Computed values

1. Cu2Mg5F12 (C2/m): r2SCAN+rVV10 enthalpy of formation -3.3 eV/atom
2. HgZnSTe (P3m1): DFT-PBEsol enthalpy of formation -0.3 eV/atom
3. Al2CaNi4 (P42/mnm): DFT-r2SCAN net magnetic moment μ 0.0 μ_B/atom
4. ordered In0.5Al0.5Sb (P-4m2): HSE06, on the structure from r2SCAN+rVV10 electronic contribution to the relative permittivity at the HSE06 level 11.44
5. Be2KRbSb2 (P-6m2), temperature: 300, grain: 50: Boltzmann equation in PET-MAD, on a structure that the potential relaxed and DFT didn't proportion of lattice thermal conductivity due to interband phonon tunnelling at 300 K (Boltzmann transport, machine-learned interatomic potential) 0.0 %, proportion of heat-carrying phonon scattering due to 4-phonon interactions at 300 K (Peierls-Boltzmann equation, machine-learning force field) 33 %, phonon MFP at 50% of cumulative κL at 300 K from the Boltzmann transport equation with an MLIP 25.5 nm, mean LTC in 50 nm grains at 300 K from Boltzmann transport calculations using a machine-learned force field 3.5 W m-1 K-1
6. AlC2Ta3 MAX phase, substitutional nitrogen on the carbon site, doped with 25% nitrogen: DFT-PBEsol a-axis lattice constant 3.071 Å, length of lattice vector c 19.12 Å, avg. dopant–NN distance (6 neighbors) 2.205 Å, ΔV_atom/V_atom -0.433 %
7. AlAu6CV2 (P2/m): DFT-r2SCAN net magnetic moment μ 0.0 μ_B/atom
8. LaBi (Fm-3m): r2SCAN+rVV10 volume 36 Å³ per atom